DFT results

- ZrTi3Fe2Al6 (space group R3m): DFT-PBEsol volume of the unit cell (hexagonal axes, 36 atoms) 542.7 Å³
- Cs2MoCl4 (space group P4/mmm): DFT-HSE06 unit cell volume 540.3 Å³, number of formula units Z 2